We ran r2SCAN with HSE06 band edges on a H interstitial (H_i) in orthorhombic W3Sc2O12 and found that its ZPL energy for hole capture by the -1 charge state is 4.26 eV, its Franck–Condon relaxation energy on hole trapping by the -1 charge state is 2.48 eV, its luminescence peak if a centre of charge -1 captures a hole radiatively is 1.78 eV and its emission linewidth at 300 K for hole capture by the -1 charge state is 0.91 eV.